Task: estimate the DFT-r2SCAN result for Zr2TiC3 (No. 139).
Answer: resistivity at 300 K 28.6 μΩ cm

Task: estimate the rev-vdW-DF2 result for B3N2P (No. 42) (external pressure of 2 GPa).
Answer: reflectance at 589 nm 34.83 %, refractive index at 589 nm 3.872, extinction coefficient at 589 nm 0.172, refractive index at 193 nm 1.744 and extinction coefficient at 193 nm 0.784

Q: What does DFT-HSE06 give for AuGaTe2 (No. 122)?
A: The calculated least direct gap is 0.28 eV, the calculated band gap with spin-orbit coupling is 0.07 eV and the calculated least direct gap with spin-orbit coupling is 0.07 eV.

Q: What does DFT-HSE06 give for Ge3AsP2 (No. 12)?
A: The calculated band gap is 0.93 eV.